Calculated properties

orpiment (As2S3) by r²SCAN+D3(BJ) → unit cell volume 470.3 Å³, number of formula units Z 4, volume per atom 23.51 Å³
cubic Au4PdY [F-43m, No. 216] by r²SCAN+SOC → cell volume 454.5 Å³, number of atoms in the cell 24
zinc-blende BP [F-43m, No. 216] by r2SCAN → volume of the conventional unit cell (8 atoms) 93.36 Å³, volume per atom 11.67 Å³
orthorhombic ThCuTlTe3 [Cmcm, No. 63] by r²SCAN+rVV10 → unit cell volume 762.5 Å³, number of formula units Z 4, volume per atom 31.77 Å³
cubic Ga4As3N [Pm-3m, No. 221] by LAK → volume of the unit cell 140.5 Å³, number of atoms in the cell 8
trigonal In2AuTe4 [P3m1, No. 156] by r²SCAN+rVV10 → unit-cell volume (Z = 1) 229.8 Å³
trigonal BiLiF6 [P-3, No. 147] by HSE06+D3 → unit cell volume 417.0 Å³, number of formula units Z 4
rhombohedral TiMg2SiO6 [R3, No. 146] by r²SCAN+rVV10 → unit cell volume (hexagonal axes, 30 atoms) 281.8 Å³
tetragonal SnSrN2 [I-42d, No. 122] by rev-vdW-DF2 → cell volume V (Z = 4) 277.9 Å³, volume per atom 17.37 Å³
RbICl2 [P63/mmc] by PBEsol → cell volume V (Z = 2) 366.0 Å³
Sr2RuSnO6 [P4/mmm] by MACE-MPA-0 (machine-learned potential) → volume of the conventional unit cell (Z = 1) 133.0 Å³
tetragonal In4C2SSe [I-4, No. 82] by HSE12s → unit cell volume 338.4 Å³, number of formula units Z 2, volume per atom 21.15 Å³